First-principles data

Calculations on CuPSe (Pmn2₁, No. 31) with MACE-MPA-0 (machine-learned potential) yield a cell volume V (6 atoms) of 108.3 Å³.

Calculations on BaCaAs2 (P-6m2) with HSE06 hybrid DFT yield a cell volume V (4 atoms) of 126.0 Å³.

Calculations on Mg₂BiAsP₂ (P1, No. 1) with r2SCAN meta-GGA yield a cell volume V (Z = 1) of 147.6 Å³.

Calculations on Ca₂NiPtP₂ (Pmc2₁, No. 26) with r2SCAN meta-GGA yield a cell volume V of 224.2 Å³ and a number of atoms in the cell of 12.

Calculations on WO₂ (R3m, No. 160) with DFT-LDA yield a cell volume V (hexagonal axes, 9 atoms) of 97.81 Å³.

Calculations on ScNi₅ (F-43m, No. 216) with r2SCAN meta-GGA yield a cell volume V (24 atoms) of 291.8 Å³ and a volume per atom of 12.16 Å³.

With r2SCAN meta-GGA, we obtain for K₂CuZnF₆ (P4/mmm, No. 123) a cell volume V (10 atoms) of 130.8 Å³.

Calculations on Mg₁₁Ga₁₈S₃₆ (P1, No. 1) with r2SCAN meta-GGA yield a cell volume V of 1517 Å³ and a number of atoms in the cell of 65.

Calculations on MgAgZn₂Se₄ (Fmm2, No. 42) with SevenNet-l3i5 (machine-learned potential) yield a cell volume V (32 atoms) of 806.6 Å³.

With r2SCAN meta-GGA, we obtain for KNiTiS₃ (P2₁/m, No. 11) a cell volume V (Z = 2) of 244.8 Å³ and a volume per atom of 20.40 Å³.

Calculations on Heusler ScPd2In (Fm-3m) with DFT (PBEsol) yield a cell volume V of 273.0 Å³ and a number of formula units Z of 4.

Calculations on Cu₂InAlSe₄ (P-3m1, No. 164) with DFT (PBE) yield a cell volume V of 200.0 Å³ and a number of formula units Z of 1.